Crystal & Symmetry & Case & Functional & Remark & Result \\
\hline
a-Si$_{0.77}$Ca$_{0.23}$O$_{0.674}$N$_{0.73}$ & - & - & r2SCAN+rVV10 & a learned potential made the glass & Cahill-Pohl minimum thermal conductivity at 300 K 1.3 W/(m K); Cahill-Pohl minimum thermal conductivity at high temperature 1.6 W/(m K); longitudinal speed of sound 7.37 km/s; transverse speed of sound 4.21 km/s \\
CuAsO$_2$ & P$\bar{1}$ & two-dimensional structure, N = 3 layers & rVV10 & - & hole mass (harmonic mean over directions) 1.068 m_e \\
Cmcm SrSn(010) on P63/mmc Ru(10-10) & - & - & r2SCAN+rVV10 & - & work of separation 2.15 J/m²; shortest distance across 2.75 Å; contact potential -2.75 eV \\
MgB$_2$C$_2$(001) & Cmce & outermost layer a half layer of Mg, subsurface BC$_3$, B$_6$C$_2$ and BC$_3$, from the bulk band edges & HSE06 hybrid DFT & - & surface ionization energy 3.7 eV \\
BaPdAs & P-6m2 & - & DFT-LDA & - & formation energy -0.9 eV per atom \\
SrCl$_2$·2H$_2$O & C2/c & holes & HSE06 + spin-orbit coupling & - & highest power factor over relaxation time (300 K) 11 ×10¹⁰ W/(m K² s); highest power factor over relaxation time (600 K) 19 ×10¹⁰ W/(m K² s); highest power factor over relaxation time (900 K) 22 ×10¹⁰ W/(m K² s) \\
Tl$_2$TcBr$_2$Cl$_4$ & I4/mmm & - & r2SCAN + spin-orbit coupling & - & orbital moments (spins along c, Cl) 0.004 μB; orbital moments (spins along a, Cl) 0.002 μB \\
Ca$_2$(O$_2$)F$_2$ & C2/m & T/K = 300 & r2SCAN meta-GGA & - & lattice thermal conductivity 9.5 W/(m K); isotopically pure lattice thermal conductivity 9.6 W/(m K); lattice thermal conductivity in 100 nm grains 7.3 W/(m K); lattice thermal diffusivity 3.6 mm²/s; isochoric heat capacity 2.65 MJ/(m³ K); heat capacity weighted anharmonic linewidth percent of frequency 1.9 \\
Mg$_2$BrCl$_3$ & R$\bar{3}$m & $\mathrm{V_{Br}}$ defect, under the most favorable growth conditions for the defect & r2SCAN+rVV10 with HSE06 band edges & further charges may be stable & formation energy with Fermi level in mid gap 0.50 eV \\
CuPdRhS$_4$ & Imma & - & r2SCAN meta-GGA & - & energy above hull 0.0 meV/atom; cohesive energy 4.09 eV/atom; density 5.53 g/cm³ \\
HfO$_2$ & Pca2$_1$ & $\mathrm{P_{O}}$ defect, 4a (0.13, 0.43, 0.36) & r2SCAN with HSE06 band edges & further charges may be stable & zero phonon line (hole capture at charge -1) 3.26 eV; mean phonon energy (hole capture at charge -1) 56 meV; emission peak if radiative (hole capture at charge -1) 2.33 eV \\
Pnma LaRhO$_3$(110)/I4$_1$/amd SrCu$_2$O$_2$(100) interface & - & - & r2SCAN+rVV10 with HSE06 band edges & - & valence offset (film less substrate) -0.02 eV; conduction offset (film less substrate) -0.97 eV \\
MgSnN$_2$ & I$\bar{4}$2d & - & r2SCAN meta-GGA & - & isochoric specific heat at 298 K 0.425 J/(g K) \\
Ce2Mn3Cu9As7 & P-6 & - & r2SCAN meta-GGA & - & density 7.55 g/cm³ \\
Cs$_3$H$_2$I & P$\bar{3}$m1 & - & r2SCAN+rVV10 & - & formation energy -0.8 eV per atom \\
Nb$_3$Ag$_2$ & I4/mmm & - & r2SCAN meta-GGA & - & interband ε2 (0.5 eV) 40; interband ε2 (0.75 eV) 47; interband ε2 (1 eV) 39; interband ε2 (1.25 eV) 35; interband ε2 (1.5 eV) 28; interband ε2 (2 eV) 30 \\